First-principles data

crystal  symmetry  case  functional  remark  energy of formation [eV]
ordered MoSe0.5Te1.5  -  neutral missing Te atom (site 2 of 3) in a sheet, 36 atoms per supercell, pure elements as reference  hybrid DFT (HSE06)  doubtful: it includes the strain energy of another functional's geometry  1.6
Pb4S2SeTe  C2  neutral interstitial Pb, 32 atoms per supercell, pure elements as reference  DFT (LDA)  doubtful: it includes the strain energy of another functional's geometry  1.2